According to r²SCAN, GdPtAs (P63/mmc, hexagonal) has a conventional cell volume of 247.3 Å³ and a number of atoms in the cell of 12.
At the r²SCAN level, diamond-cubic Ge (Fd-3m) shows a unit cell volume (8 atoms) of 182.8 Å³.
According to GGA-PBEsol, Mg2CdSe3 (Cc, monoclinic) has a unit cell volume of 642.5 Å³, a number of atoms in the cell of 24 and a volume per atom of 26.77 Å³.
According to r2SCAN+rVV10, CsLiYBr5 (C2/c) has a unit cell volume (32 atoms) of 1137 Å³ and a volume per atom of 35.53 Å³.
According to MACE-MPA-0 (machine-learned potential), SrBiO2Cl (Cmcm, orthorhombic) has a unit cell volume of 423.6 Å³ and a number of formula units Z of 4.
According to GGA-PBE, Pt4GeSi3 (Pm, monoclinic) has a unit cell volume of 126.1 Å³, a number of formula units Z of 1 and a volume per atom of 15.76 Å³.
At the PBE+D3(BJ) level, NbTiS4 (P-6m2, hexagonal) shows a volume of the unit cell (Z = 1) of 111.2 Å³ and a volume per atom of 18.53 Å³.
At the r²SCAN level, VCrFe6 (Pm-3) shows a unit cell volume (8 atoms) of 97.76 Å³ and a volume per atom of 12.22 Å³.
According to r²SCAN, ErCo4B4 (P42/nmc, tetragonal) has a unit cell volume (Z = 2) of 170.6 Å³.
At the r2SCAN+rVV10 level, Sr4AuZn3 (Pmm2, orthorhombic) shows a unit cell volume (Z = 1) of 241.8 Å³.
At the PET-OMAD-S (machine-learned potential) level, silver(I) selenide (Pnma, orthorhombic) shows a unit-cell volume (12 atoms) of 233.4 Å³.
According to r2SCAN+U, InTiIrO5 (P-1) has a volume of the conventional unit cell of 185.8 Å³ and a number of atoms in the cell of 16.
According to r²SCAN, HfTi2Mo3N6 (P3m1) has a conventional cell volume of 122.6 Å³, a number of atoms in the cell of 12 and a volume per atom of 10.21 Å³.
At the HSE06+D3(BJ) level, Al4HfZrN4 (P2/m, monoclinic) shows a volume of the conventional unit cell (10 atoms) of 110.5 Å³.
At the GGA-PBE level, TlBeF3 (Pm-3m, cubic) shows a volume of the unit cell (Z = 1) of 59.65 Å³ and a volume per atom of 11.93 Å³.
At the SevenNet-l3i5 (machine-learned potential) level, PbGeSiS6 (P2, monoclinic) shows a volume of the conventional unit cell (Z = 1) of 301.8 Å³.
At the r2SCAN+rVV10 level, tetragonal copper cadmium germanium selenide shows a unit-cell volume (Z = 2) of 364.0 Å³.
At the r²SCAN level, CaPb2SnS4 (P2/m, monoclinic) shows a volume of the conventional unit cell of 203.0 Å³, a number of formula units Z of 1 and a volume per atom of 25.38 Å³.
According to r2SCAN+rVV10, PdGeS (P213, cubic) has a volume of the unit cell (Z = 4) of 204.8 Å³.
At the GGA-PBE level, CuPt-ordered InGaAs2 (R3m) shows a volume of the unit cell (hexagonal axes) of 320.2 Å³, a number of formula units Z of 3 and a volume per atom of 26.69 Å³.
At the GGA-PBE level, LuPd2Zn (Fm-3m, cubic) shows a unit cell volume (Z = 4) of 280.0 Å³ and a volume per atom of 17.50 Å³.
At the GGA-PBEsol level, Mn3SnN (Cmcm, orthorhombic) shows a unit-cell volume of 241.6 Å³ and a number of formula units Z of 4.
According to r2SCAN+rVV10, Cs3LaCl6 (Fm-3m, cubic) has a cell volume V of 1699 Å³, a number of formula units Z of 4 and a volume per atom of 42.48 Å³.
At the LDA level, Mg2ZrO4 (C2/m, monoclinic) shows a cell volume V (Z = 2) of 177.9 Å³.
At the SevenNet-0 (machine-learned potential) level, TaMoRh6 (P-6m2, hexagonal) shows a unit cell volume (Z = 1) of 117.7 Å³ and a volume per atom of 14.71 Å³.
According to r²SCAN, CaMgGe (Pnma) has a unit cell volume (12 atoms) of 277.3 Å³.
According to GGA-PBEsol, La3Sb2Te (P63/mmc, hexagonal) has a volume of the unit cell of 404.5 Å³ and a number of atoms in the cell of 12.
At the r2SCAN+rVV10 level, LaBiSb (Cmcm, orthorhombic) shows a unit cell volume (Z = 4) of 367.8 Å³.
According to CHGNet 0.3.0 (machine-learned potential), Ta3VO8 (P2/m, monoclinic) has a conventional cell volume of 146.4 Å³ and a number of formula units Z of 1.
According to SevenNet-0 (machine-learned potential), orthorhombic cadmium metastannate has a conventional cell volume of 253.6 Å³ and a number of atoms in the cell of 20.
At the r²SCAN level, ScNbN2 (R3m, rhombohedral) shows a unit cell volume (hexagonal axes, 12 atoms) of 131.5 Å³.
According to SevenNet-l3i5 (machine-learned potential), Al3InAsBi3 (Pmm2, orthorhombic) has a unit-cell volume (Z = 1) of 262.8 Å³ and a volume per atom of 32.85 Å³.